Calculated properties

Task: estimate the r2SCAN meta-GGA result for In2AgLa8 (Immm).
Answer: La-5d N(E_F) per eV per La atom 1.14, La-4f N(E_F) per eV per La atom 0.13, Ag-4d N(E_F) per eV per Ag atom 0.061, In-5s N(E_F) per eV per In atom 0.031 and In-5p N(E_F) per eV per In atom 0.23

Task: estimate the r²SCAN+U result for UCoSr2O6 (P2_1/c).
Answer: absolute local spin moment on Co including SOC 2.61 Bohr magnetons

Task: estimate the r²SCAN+rVV10 result for PuCdTl2Se4 (P2/m).
Answer: Pu–Se nearest-neighbor distance 2.81 Å, Cd–Se nearest-neighbor distance 2.85 Å and Tl–Se nearest-neighbor distance 3.21 Å

Task: estimate the Boltzmann equation in PBEsol result for ZnCdSi2P4 (I-4) (temperature: 300, grain: 20).
Answer: mean κ_L at room temperature (BTE, PBEsol) 14.98 W/(m K), phonon thermal conductivity κ_ph in the direction where it is lowest, from the Boltzmann equation with the PBEsol functional at room temperature 13.89 W/(m K), ratio of highest to lowest directional lattice thermal conductivity at room temperature from the Boltzmann transport equation with PBEsol 1.12, average fractional linewidth Γ/ω at room temperature from the phonon BTE with PBEsol force constants 0.81 %, κ_C/(κ_P + κ_C) at room temperature (PBEsol phonon BTE) 0.68 % and κ_l,avg (300 K, grain size 20 nm, BTE/PBEsol) 2.36 W/(m K)

Q: What does r²SCAN+U give for Na2CaMnAl2P2O10H2F4 (P-1)?
A: The maximum spin moment within an atomic sphere is 4.30 Bohr magnetons.

Task: estimate the r2SCAN meta-GGA result for GaPtNiTi (I-4m2).
Answer: g(E_F) 0.15 per eV per atom

Q: What does GLLB-SC give for Ga3BP4 (I-42m) (at 6 GPa)?
A: The hole effective mass m_h* harmonically averaged over directions is 0.281 m₀.

Q: What does r2SCAN meta-GGA give for Ga4Pd4Ca3 (I-43m)?
A: The plasma frequency ω_p is 3.14 eV, the Fermi velocity v_F (rms) is 5.80 ×10⁵ m/s and the product of resistivity and mean free path is 30.3 ×10⁻¹⁶ Ω m².

Q: What does G₀W₀@r²SCAN+U with spin-orbit coupling give for CaCuPt2O6 (Cmmm) (start: r²SCAN+U)?
A: The bandgap from single-shot GW on top of r²SCAN+U with SOC is 1.90 eV and the energy separation between spin-up and spin-down CBMs from one-shot GW on r2SCAN+U with spin-orbit interaction is 0.00 eV.

Q: What does r²SCAN+U give for Mo2SrBa3O9 (P-3m1)?
A: The heat of formation is -2.74 eV atom⁻¹.

Task: estimate the r²SCAN+rVV10 result for hexagonal TaSi2 (10-10)/cubic Ca3SnO (110).
Answer: shortest film–substrate distance 2.79 Å and dipole-induced potential shift at the interface 1.58 eV

Q: What does r²SCAN+rVV10 give for C18H26N2O14S2 (P-1)?
A: The 2p orbital population per C atom (occupied states) is 2.7, the occupied C 2p band center relative to the valence band maximum is -5.18 eV, the 1s orbital population per H atom (occupied states) is 0.6, the occupied H 1s band center relative to the valence band maximum is -6.42 eV, the 2p orbital population per O atom (occupied states) is 4.8 and the occupied O 2p band center relative to the valence band maximum is -3.92 eV.

Q: What does r²SCAN+rVV10 give for BiTl2SbSe4 (Imma)?
A: The abs(C_Q) for Sb is 34.2 MHz and the maximum antimony nuclear quadrupole resonance (NQR) frequency is 10.2 MHz.

Q: What does r²SCAN+rVV10 give for tetragonal NbP (001)/fcc Pt (111)?
A: The shortest film–substrate distance is 2.58 Å.

Task: estimate the r²SCAN+rVV10 result for IrAg2RbBr8 (P-1).
Answer: atomic volume 28.8 Å3/atom

Q: What does r²SCAN+rVV10 give for Zr0.45Ti0.27Ta0.21Lu0.07Ox glass (remark: a learned potential made the glass; this method failed its lab check; its conductivities tend to be low)?
A: The Allen–Feldman thermal conductivity κ_AF at T = 600 K is 1.13 W/(m K).